Ga2Hf (I41/amd) by r2SCAN + spin-orbit coupling (remark: The undoped crystal's own electrons and holes change the coefficient by 10 μV/K or more up to 10²¹ per cm³ at 300 K, up to 10²¹ at 600 K and up to 10²¹ at 900 K, and the second set's often at heavier doping and lower temperature too. Those values hang on the overlap, and on giving electrons and holes the same relaxation time. HSE06 gives these bands no gap) -> undoped Seebeck coefficient with scattering by density of states (300 K) 2 μV/K, undoped Seebeck coefficient with scattering by density of states (600 K) 7 μV/K, undoped Seebeck coefficient with scattering by density of states (900 K) 13 μV/K
AuScTe2 (P-421m) by r2SCAN+rVV10 and r2SCAN -> largest shear thickness coupling k2 6.8 %, largest clamped film e31f 0.84 C/m², largest harvesting figure 4.1 GPa